Y5In2O2 in Imma | r2SCAN | E_above_hull 80 meV atom⁻¹ | E_coh 5.14 eV/atom | N(EF) 0.44 per eV per atom | bare Sommerfeld coefficient 9.36 mJ/(mol K²) | density ρ 5.50 g/cm³
Pt4Pd3V2 in C2/m, No. 12 | r2SCAN | E_above_hull 13 meV atom⁻¹ | E_coh 5.34 eV/atom | N(EF) 0.85 per eV per atom | bare Sommerfeld coefficient 17.91 mJ/(mol K²) | density ρ 15.15 g/cm³ | formation enthalpy with spin-orbit coupling -0.398 eV/atom
SnNiF6 in R-3, No. 148 | r²SCAN+U | S_vib(50 K) 13.6 J/(mol K) | S_vib(100 K) 50.4 J/(mol K) | S_vib(200 K) 126.4 J/(mol K) | S_vib(298 K) 187.2 J/(mol K) | S_vib(600 K) 312.0 J/(mol K) | S_vib(1000 K) 410.4 J/(mol K)
CaYRh2 in Cmmm | PBEsol+DMFT | coefficient of the T-linear term in the electronic heat capacity 3.680 mJ/(mol K²)
bismuth orthophosphate (BiPO4) in P21/m, No. 11 | r2SCAN | isochoric molar heat capacity at 50 K 25.2 J/(mol K) | isochoric molar heat capacity at 100 K 52.2 J/(mol K) | isochoric molar heat capacity at 200 K 83.4 J/(mol K) | isochoric molar heat capacity at 298 K 103.2 J/(mol K) | isochoric molar heat capacity at 600 K 131.4 J/(mol K) | isochoric molar heat capacity at 1000 K 142.2 J/(mol K)
chromium(III) nitride (CrN) in I4/m, No. 87 | PBEsol+DMFT | coefficient of the T-linear term in the electronic heat capacity 6.848 mJ/(mol K²)
Sc4BBrCl4 in C2/m, No. 12 | r2SCAN | E_above_hull 0.0 meV atom⁻¹ | E_coh 4.72 eV/atom | N(EF) 0.41 per eV per atom | bare Sommerfeld coefficient 9.7 mJ/(mol K²) | density ρ 3.19 g/cm³
Nb4Ti2Si3C3 in C2/c, No. 15 | r2SCAN | E_above_hull 91 meV atom⁻¹ | E_coh 6.69 eV/atom | N(EF) 0.46 per eV per atom | bare Sommerfeld coefficient 13.1 mJ/(mol K²) | density ρ 6.03 g/cm³
Hf4MnCu in P4/mmm, +0.5% uniaxial strain along [100] | PBEsol+DMFT | coefficient of the T-linear term in the electronic heat capacity 32.916 mJ/(mol K²)
La4PTeS2 in P2/m, No. 10 | r²SCAN+rVV10 | E_above_hull 43 meV atom⁻¹ | E_coh 5.79 eV/atom | N(EF) 0.44 per eV per atom | bare Sommerfeld coefficient 8.24 mJ/(mol K²) | density ρ 5.79 g/cm³ | formation enthalpy with spin-orbit coupling -2.147 eV/atom
amorphous BaO/La2O3/K2O-doped SiO2 (8.7 mol% BaO, 6 mol% La2O3 and 3.3 mol% K2O) | r²SCAN+rVV10 (remark: a learned potential made the glass) | vibrational entropy S_vib at 300 K 2.07 k_B per atom | zero-point vibrational energy (ZPVE) 93.0 meV atom⁻¹
Pb3SnIn2Fe6 in Imm2, No. 44, at 9 GPa | PBEsol+DMFT (remark: not the ground state) | coefficient of the T-linear term in the electronic heat capacity 427.6 mJ/(mol K²)